Computed values

We ran r2SCAN meta-GGA on Al4Ir2RhCa in #166 and found that its minimum rhodium–aluminum bond distance d_min is 2.43 Å, its minimum iridium–aluminum bond distance d_min is 2.51 Å and its minimum calcium–aluminum bond distance d_min is 3.10 Å.